Simulation summary

GeSnC2 [R3m] / MACE-MPA-0 (machine-learned potential) / unit cell volume (hexagonal axes): 180.9 Å³ / number of formula units Z: 3